DFT results

formula & symmetry & case & method & contact contribution to the magnetic hyperfine field at the Fe site [T] \\
\hline
FeNi3 & I4/mmm & element: Fe & r²SCAN, contact part & 12.6 \\